Within r2SCAN, Mg2PdCu (P4/mmm) is found to have an E_above_hull of 36 meV/atom, a cohesive energy (E_coh) of 3.24 eV atom⁻¹, a total density of states (TDOS) at E_F of 0.34 per eV per atom, a bare electronic specific heat coefficient γ of 3.20 mJ/(mol K²) and a mass per unit volume of 5.85 g/cm³. Within r2SCAN, triclinic Sr4Pt9Al24 intermetallic (P-1, triclinic) is found to have an E_above_hull of 0.0 meV/atom, a cohesive energy (E_coh) of 4.76 eV atom⁻¹, a total density of states (TDOS) at E_F of 0.30 per eV per atom, a bare electronic specific heat coefficient γ of 26.3 mJ/(mol K²), a mass per unit volume of 6.96 g/cm³ and a DFT+SOC formation energy of -0.855 eV atom⁻¹. tetragonal TaCoAu2 intermetallic (P4mm, tetragonal) was studied in r2SCAN, where its E_above_hull equals 89 meV/atom, its cohesive energy (E_coh) equals 4.90 eV atom⁻¹, its total density of states (TDOS) at E_F equals 0.59 per eV per atom, its bare electronic specific heat coefficient γ equals 5.56 mJ/(mol K²), its mass per unit volume equals 16.45 g/cm³ and its DFT+SOC formation energy equals -0.034 eV atom⁻¹. Within r2SCAN, V5Ru (Cmmm) is found to have an E_above_hull of 1 meV/atom, a cohesive energy (E_coh) of 5.20 eV atom⁻¹, a total density of states (TDOS) at E_F of 0.92 per eV per atom, a bare electronic specific heat coefficient γ of 13.02 mJ/(mol K²) and a mass per unit volume of 7.49 g/cm³. tetragonal CaMgIn5 intermetallic (P4/mmm, tetragonal) was studied in r2SCAN, where its E_above_hull equals 51 meV/atom, its cohesive energy (E_coh) equals 2.51 eV atom⁻¹, its total density of states (TDOS) at E_F equals 0.37 per eV per atom, its bare electronic specific heat coefficient γ equals 6.09 mJ/(mol K²) and its mass per unit volume equals 5.77 g/cm³. Within r2SCAN, orthorhombic Cu8AuZn4 intermetallic (Pmm2, orthorhombic) is found to have an E_above_hull of 72 meV/atom, a cohesive energy (E_coh) of 3.14 eV atom⁻¹, a total density of states (TDOS) at E_F of 0.27 per eV per atom, a bare electronic specific heat coefficient γ of 8.3 mJ/(mol K²), a mass per unit volume of 9.60 g/cm³ and a DFT+SOC formation energy of -0.033 eV atom⁻¹. Within r2SCAN, orthorhombic Mg5In6Sn intermetallic (Immm, orthorhombic) is found to have an E_above_hull of 51 meV/atom, a cohesive energy (E_coh) of 2.28 eV atom⁻¹, a total density of states (TDOS) at E_F of 0.38 per eV per atom, a bare electronic specific heat coefficient γ of 10.8 mJ/(mol K²), a mass per unit volume of 5.50 g/cm³ and a DFT+SOC formation energy of -0.095 eV atom⁻¹. tetragonal Hf3ZrPt2 intermetallic (P4mm, tetragonal) was studied in r2SCAN, where its E_above_hull equals 47 meV/atom, its cohesive energy (E_coh) equals 6.82 eV atom⁻¹, its total density of states (TDOS) at E_F equals 0.46 per eV per atom, its bare electronic specific heat coefficient γ equals 6.54 mJ/(mol K²), its mass per unit volume equals 14.49 g/cm³ and its DFT+SOC formation energy equals -0.787 eV atom⁻¹. Within r2SCAN, Co2Ru2Ir5 (P-1) is found to have an E_above_hull of 79 meV/atom, a cohesive energy (E_coh) of 6.36 eV atom⁻¹, a total density of states (TDOS) at E_F of 1.06 per eV per atom, a bare electronic specific heat coefficient γ of 22.50 mJ/(mol K²), a mass per unit volume of 17.66 g/cm³ and a DFT+SOC formation energy of 0.035 eV atom⁻¹. monoclinic Y4PdBi intermetallic (P21/m, monoclinic) was studied in r2SCAN, where its E_above_hull equals 62 meV/atom, its cohesive energy (E_coh) equals 4.46 eV atom⁻¹, its total density of states (TDOS) at E_F equals 0.72 per eV per atom, its bare electronic specific heat coefficient γ equals 10.20 mJ/(mol K²), its mass per unit volume equals 6.49 g/cm³ and its DFT+SOC formation energy equals -0.631 eV atom⁻¹. Sm4NBr2Cl3 (C2/m) was studied in r²SCAN+rVV10, where its E_above_hull equals 3 meV/atom, its total density of states (TDOS) at E_F equals 0.04 per eV per atom, its bare electronic specific heat coefficient γ equals 1.0 mJ/(mol K²) and its mass per unit volume equals 5.94 g/cm³. Within r2SCAN, tetragonal strontium indium germanide (Sr5In2Ge) (I4/mcm, tetragonal) is found to have an E_above_hull of 84 meV/atom, a cohesive energy (E_coh) of 2.67 eV atom⁻¹, a total density of states (TDOS) at E_F of 0.72 per eV per atom, a bare electronic specific heat coefficient γ of 13.52 mJ/(mol K²) and a mass per unit volume of 4.14 g/cm³.